r2SCAN predicts that Ba2Cu3P4 (barium copper phosphide) (Ibam) (remark: metallic, and in good metals electrons carry most of the heat) has a ratio of bulk to shear moduli (K/G) of 1.71, a longitudinal wave velocity of 4.89 km/s, a shear wave velocity of 2.81 km/s, a mean sound velocity v_m of 3.12 km/s, a Debye temperature of 343 K and a theoretical minimum κ_L of 0.80 W m⁻¹ K⁻¹.
BEEF-vdW gives UPdZn intermetallic (P-62m) (remark: not the ground state; doubtful: it includes the strain energy of another functional's geometry) a formation energy of -0.24 eV atom⁻¹.